First-principles data

We ran r2SCAN on LaHf₂Co₂ (I4/mmm, #139) and found that its dNN(Co–Co) is 2.32 Å, its minimum hafnium–cobalt bond distance d_min is 2.61 Å and its minimum lanthanum–cobalt bond distance d_min is 3.33 Å.
We ran r2SCAN on Mg₂Ag₇Sn₂Bi (Cmmm, #65) and found that its minimum magnesium–silver bond distance d_min is 2.82 Å, its minimum silver–tin bond distance d_min is 2.87 Å and its minimum silver–bismuth bond distance d_min is 2.98 Å.